Q: What does r²SCAN give for DyTiO3Cl (C2/m)?
A: The volume of the unit cell is 356.4 Å³ and the number of formula units Z is 4.

Q: What does HSE06+D3 give for Cs4TaAsS3 (P1)?
A: The unit cell volume is 627.3 Å³ and the number of formula units Z is 2.

Task: estimate the PET-MAD-S 1.6 (machine-learned potential) result for WMo4 (I4/m).
Answer: volume of the unit cell 158.6 Å³ and number of formula units Z 2

Q: What does GGA-PBEsol give for Na2AgTlF6 (R3)?
A: The unit-cell volume (hexagonal axes) is 454.3 Å³, the number of atoms in the cell is 30 and the volume per atom is 15.14 Å³.

Task: estimate the MS1 result for In3Ga2Sb5 (I-4m2).
Answer: cell volume 651.8 Å³ and number of formula units Z 2

Q: What does LDA give for Mo10AlSn (C2/m)?
A: The conventional cell volume (24 atoms) is 370.2 Å³ and the volume per atom is 15.42 Å³.

Task: estimate the revPBE+D3 result for BaHo2CuO5 (Pnma).
Answer: conventional cell volume (Z = 4) 487.1 Å³ and volume per atom 13.53 Å³

Task: estimate the r2SCAN+rVV10 result for AlSnF5 (Immm).
Answer: unit cell volume (Z = 2) 205.5 Å³